DFT results

## CaMgS2 (Pmmn)
PBEsol results
mean electron mass: 0.53 m_e

## RbLaUS4 (Imma)
r²SCAN+rVV10 results
mean electron mass: 5.30 m_e

## Sr2ZnO2I2 (I4/mmm)
rVV10 results
mean electron mass: 0.31 m_e

## SrCaTi2O6 (I-42m)
PBEsol results
remark: doubtful
mean electron mass: 0.82 m_e

## CaB2C2 (I4/mcm)
r²SCAN results
mean electron mass: 0.60 m_e

## BaCaHfO4 (Pnma)
r²SCAN results
mean electron mass: 0.59 m_e

## CuMgMn3O8 (Cm)
r²SCAN+U results
mean electron mass: 5.90 m_e

## C14H14Cl2N2OZn (P-1)
r²SCAN+rVV10 results
mean electron mass: 12.00 m_e

## Ni2MnF6 (P-31m)
r²SCAN+U results
mean electron mass: 4.60 m_e

## Mg2Al2Se5 (P-3m1), P = 2 GPa
SCAN+rVV10 results
remark: doubtful
mean electron mass: 0.39 m_e

## Ag2WSe4 (I-42m)
HSE06 results
remark: doubtful
mean electron mass: 1.14 m_e

## CaCl2 (P42/mnm)
r²SCAN+rVV10 results
mean electron mass: 0.95 m_e